Computed values

crystal; symmetry; case; method; remark; electron effective mass [m0]
triclinic ZnMnIn2Br6; P1; -; r2SCAN+U+rVV10; -; 1.20
orthorhombic LuAl2GaN4; Cmmm; -; mTASK; -; 0.38
monoclinic Al2Te2BrCl; Cm; -; r2SCAN+rVV10; -; 0.36
triclinic Sn5O2(PO4)2; P-1; -; r²SCAN; -; 0.94
monoclinic YAlO3; P21/m; -; PBEsol; -; 0.46
rhombohedral In3Ga4PAs6; R3m; -; r²SCAN; doubtful: the gap is so narrow that the bands may be inverted; 0.03
hexagonal PbAt2; P63mc; 2D sheet, layer count 1; LDA; -; 0.19
tetragonal MgCdTe2; I-42d; -; r2SCAN+rVV10, without spin-orbit coupling, over all directions; -; 0.17
orthorhombic PO2F; P212121; -; r2SCAN+rVV10; -; 0.59
tetragonal Mg2SnSiP4; I-4; -; AK13; -; 0.66
C16H22Br6F2As2Sn; P-1; -; r2SCAN+D3(BJ); -; 1.78
Zn2SnGeN4; I-4; -; r²SCAN; -; 0.14